SnMgO₂ [P4mm] / r²SCAN+D3(BJ) / unit-cell volume: 68.93 Å³ / number of atoms in the cell: 4
YNi₂Ge [R3̄m] / r2SCAN / unit-cell volume (hexagonal axes, 12 atoms): 197.8 Å³ / volume per atom: 16.49 Å³
MgSb₅ [C2/m] / r²SCAN+rVV10 / unit-cell volume (Z = 4): 761.0 Å³
MgAl₂Se₄ [I4̄2m] / LDA / unit-cell volume: 335.9 Å³ / number of formula units Z: 2 / volume per atom: 23.99 Å³
ordered HfSi₁.₂₅Ge₀.₇₅ [Cm] / PBEsol / unit-cell volume (24 atoms): 394.8 Å³
RbCuTiTe2Se [P21/m] / r²SCAN+rVV10 / unit-cell volume (12 atoms): 324.5 Å³
Mg₅ZnO₆ [C2/m] / rigid-ion Morse (force field) / unit-cell volume: 226.7 Å³ / number of formula units Z: 2
BaWO₄ [Cmcm] / PET-OMAD-S (machine-learned potential) / unit-cell volume: 336.2 Å³ / number of atoms in the cell: 24